Calculated properties

C15 lanthanum dialuminide; HSE06+D3; bulk elastic modulus 79 GPa [experimental value: bulk modulus = 69 GPa]
Pd₃Ru₂Co (#155); PBEsol+DMFT; calculated E_g 0.0 eV
AuTi₂N (#63); r²SCAN; average interband contribution to Im(ε) in the 800–2500 nm range 40
In₂SrP₂ (#194), 300 K; r2SCAN+rVV10; single-grain lattice thermal conductivity κ_l (a axis, 100 nm grain) 4.8 W/(m·K); single-grain lattice thermal conductivity κ_l (b axis, 100 nm grain) 4.8 W/(m·K); c-axis lattice thermal conductivity of a single 100 nm grain 2.9 W/(m·K)
Ca2Pd3Ag (R-3m); GGA-PBEsol; electron-phonon resistivity at 300 K 11 μΩ cm
CaAl4S7 (Pmn21), S on Al's site, site 4b at 0.12 0.65 0.22; r2SCAN with HSE06 band edges (remark: further charges may be stable); zero-phonon line for electron capture in charge state 0 2.82 eV; lattice reorganization energy λ (e⁻ capture, initial q = 0) 0.70 eV; mean energy of the phonons coupled to electron capture by a center of charge 0 37 meV; lower bound on the electron–phonon coupling strength (Huang–Rhys S) for electron capture at defect charge 0 19.0; classical energy barrier to non-radiative electron capture by the defect in charge state 0 1.59 eV; peak emission energy E_em for electron capture at charge 0 (if radiative) 2.11 eV
Mn₃CuO₈ (#166); r2SCAN+U+rVV10; CIELAB lightness L* 55; redness (a*) 5; b* -10; metric chroma C*_ab 11
MgMnRh2 (P4/mmm); r²SCAN; largest magnetic moment from the spin density integrated over an atomic sphere 3.79 μB
CaSiN2 (Pbca), C on N's site, site 8c at 0.15 0.72 0.04, in the growth that favours it most; r2SCAN with HSE06 band edges; formation energy ΔE_f with the Fermi level at the center of the bandgap 1.35 eV
Sn₂Al₂O₇ (#15); r2SCAN+rVV10; theoretical density 4.77 g cm⁻³; formation energy ΔE_cp relative to the most competing phases 182 meV/atom; cohesive energy per atom 5.54 eV/atom
W₂Ti (#227); r²SCAN; electron-phonon resistivity at 300 K 11 μΩ cm
CdBiO₂Cl (#11); r2SCAN+rVV10; phonon free energy F_ph(50 K) 43 meV/atom; phonon free energy F_ph(100 K) 39 meV/atom; phonon free energy F_ph(200 K) 21 meV/atom; phonon free energy F_ph(298 K) -6 meV/atom; phonon free energy F_ph(600 K) -130 meV/atom; phonon free energy F_ph(1000 K) -351 meV/atom
CsF₅ (#194); HSE; calculated E_g 3.5 eV
C₉H₁₂N₂O₄ (#4); r2SCAN+rVV10; formation energy relative to the convex hull 333 meV/atom; cohesive energy per atom 4.62 eV/atom; theoretical density 1.52 g cm⁻³
Cd₂Au₄Ca (#139); r²SCAN; temperature coefficient of resistance (TCR) at room temperature 0.34 % per K; specific electrical resistance at 77 K 3.0 μΩ cm; resistivity of a 8 nm nanowire along the most favorable of the three axes at room temperature 30 μΩ cm; current-weighted MFP at room temperature 13 nm; τ_Drude (300 K) 11 fs; electronic part of the thermal conductivity at room temperature derived from the electrical resistivity via the W–F law 54 W/(m·K)
Zn₂PO₄F (#15); r²SCAN (remark: has imaginary modes; without LO-TO splitting); highest Γ-point phonon frequency 1136 1/cm
Sn2GePb5 (Pm); PET-MAD-S 1.6 (machine-learned potential); Hill shear modulus 14.72 GPa; Young's modulus (Voigt–Reuss–Hill average) 39.09 GPa; ν_VRH 0.328; polycrystalline longitudinal sound velocity 2.777 km/s; v_t (polycrystal) 1.406 km/s; Debye temperature derived from elastic moduli 140.2 K
Tm₄O₇BCl (#14), N_{O} center, at (0.27, 0.11, 0.96) on a 4e lattice site; r2SCAN with HSE06 band edges; zero-phonon line for electron capture in charge state 0 4.11 eV; lattice reorganization energy λ (e⁻ capture, initial q = 0) 1.16 eV; mean energy of the phonons coupled to electron capture by a center of charge 0 73 meV; lower bound on the electron–phonon coupling strength (Huang–Rhys S) for electron capture at defect charge 0 15.9; peak emission energy E_em for electron capture at charge 0 (if radiative) 2.94 eV
Au₂Se (#129); r2SCAN+rVV10; reflectivity (450 nm) 40 %; reflectivity (550 nm) 35 %; reflectivity (633 nm) 35 %; reflectivity (650 nm) 35 %
CdZn3SeTeS2 (Pmm2); GGA-PBEsol; average electron effective mass 0.11 mₑ
Mn2SiO4 (Pnma), neutral Mn vacancy, site 4a at 0 0 0, Mn-rich; r2SCAN+U; formation energy E_f 3.9 eV
Fe3Ir8 (C2/m); r²SCAN; ΔE_f -0.1 eV/atom
C₂H₇N (#14); r2SCAN+rVV10; conduction-band density-of-states effective mass 3.7 mₑ; effective conduction band density of states (300 K) 1.8e+20 per cm³; energy separation between the two lowest conduction bands 0.36 eV; hole eff. mass 9.7 mₑ; hole DOS effective mass 13 mₑ; N_v at room temperature 1.1e+21 per cm³
Sn₂Au₅Sb₂ (#12); HISS; electronic density of states near the Fermi level (within about 0.4 eV) 0.315 states/eV per atom
ordered GaP₀.₅Sb₀.₅ (#122); BEEF-vdW; volume 25 Å3/atom
W₂CuTbO₈ (#2); r²SCAN; conduction-band effective mass 9° off the bc-plane normal 2.2 mₑ; electron m* at 12° relative to [011̄] 4.8 mₑ; electron m* at 8° relative to [011] 8.5 mₑ
Zn₄YSr₂Si₄ (#71); r²SCAN; reflectivity (450 nm) 48 %; reflectivity (550 nm) 44 %; reflectivity (633 nm) 42 %; reflectivity (650 nm) 41 %
YCu2ScTe4 (P2/m); HSE06 + SOC; intrinsic σ/τ at room temperature 6.6e-05 ×10¹⁸ per Ω m s; intrinsic σ/τ at 600 K 0.022 ×10¹⁸ per Ω m s; intrinsic σ/τ at 900 K 0.21 ×10¹⁸ per Ω m s
Rh₄CaP₃ (#123); r²SCAN; volume 15 Å3/atom
Lu₂BaF₈ (#12); r²SCAN; hole effective mass m_h* at 8° to the [101̄] axis 3.2 mₑ; hole mass along the b-axis 7.0 mₑ; hole effective mass m_h* at 21° from the (001) normal 14 mₑ
InCuTeS (#9); r2SCAN+rVV10; conduction-band effective mass 2° off the bc-plane normal 0.084 mₑ; m_e*[010] 0.092 mₑ; effective mass m_n* for electrons 2° away from the c axis 0.10 mₑ
Pt₆YSb (#123); r²SCAN; Fermi-level density of states 0.36 per eV per atom